Formula & Symmetry & Theory & Calculated smallest direct gap [eV] \\
\hline
Br6GaRb & P1, #1 & evGW0@r²SCAN & 5.584 \\